Q: What does DFT (r2SCAN) give for tetragonal CuRh4Fe [P4/mmm, no. 123]?
A: The EFG V_zz (Fe) is -2.65 ×10²¹ V/m², the asymmetry parameter of the electric field gradient at Fe is 0.00, the EFG V_zz (Cu) is 0.41 ×10²¹ V/m², the asymmetry parameter of the electric field gradient at Cu is 0.00, the magnitude of C_Q(Cu) is 2.20 MHz and the highest Cu NQR frequency is 1.10 MHz.

Q: What does r2SCAN+rVV10 give for monoclinic C7H7BrN2O [P21, no. 4]?
A: The EFG V_zz (O) is -12.3 ×10²¹ V/m², the asymmetry parameter of the electric field gradient at O is 0.96, the magnitude of C_Q(O) is 7.64 MHz, the highest O NQR frequency is 2.03 MHz, the EFG V_zz (Br) is 73.0 ×10²¹ V/m² and the asymmetry parameter of the electric field gradient at Br is 0.05.

Task: estimate the r2SCAN+rVV10 result for tetragonal TaK2RbTe4 [I-42m, no. 121].
Answer: EFG V_zz (Rb) -4.76 ×10²¹ V/m², asymmetry parameter of the electric field gradient at Rb 0.00, magnitude of C_Q(Rb) 15.4 MHz, highest Rb NQR frequency 7.68 MHz, EFG V_zz (K) -2.14 ×10²¹ V/m² and asymmetry parameter of the electric field gradient at K 0.14

Task: estimate the r2SCAN+rVV10 result for KSrTaSe4 [P21/m].
Answer: EFG V_zz (K) -0.41 ×10²¹ V/m², asymmetry parameter of the electric field gradient at K 0.25, magnitude of C_Q(K) 0.591 MHz, highest K NQR frequency 0.299 MHz, EFG V_zz (Sr) 3.75 ×10²¹ V/m² and asymmetry parameter of the electric field gradient at Sr 0.49

Q: What does DFT (r2SCAN) give for Ti4TaRh5 [P4/mmm]?
A: The EFG V_zz (Ta) is -3.72 ×10²¹ V/m², the asymmetry parameter of the electric field gradient at Ta is 0.00, the magnitude of C_Q(Ta) is 285 MHz and the highest Ta NQR frequency is 61.0 MHz.

Task: estimate the r2SCAN+U result for monoclinic FeCaO3 [P21/c, no. 14].
Answer: EFG V_zz (Ca) -1.95 ×10²¹ V/m², asymmetry parameter of the electric field gradient at Ca 0.66, magnitude of C_Q(Ca) 1.93 MHz and highest Ca NQR frequency 0.394 MHz

Q: What does r2SCAN+rVV10 give for monoclinic InTl5Cl6 [C2/m, no. 12]?
A: The EFG V_zz (In) is 0.107 ×10²¹ V/m², the asymmetry parameter of the electric field gradient at In is 0.01, the magnitude of C_Q(In) is 1.99 MHz and the highest In NQR frequency is 0.332 MHz.

Q: What does r2SCAN+rVV10 give for tetragonal TcRb2Br2Cl4 [I4/mmm, no. 139]?
A: The EFG V_zz (Rb) is 0.56 ×10²¹ V/m², the asymmetry parameter of the electric field gradient at Rb is 0.00, the magnitude of C_Q(Rb) is 1.80 MHz, the highest Rb NQR frequency is 0.901 MHz, the EFG V_zz (Tc) is 2.49 ×10²¹ V/m² and the asymmetry parameter of the electric field gradient at Tc is 0.00.